monoclinic La2NI3 (C2/m), 300 K; r²SCAN+rVV10; lattice thermal conductivity (a) 0.66 W/(m K); lattice thermal conductivity (b) 2.8 W/(m K); lattice thermal conductivity (c) 0.85 W/(m K)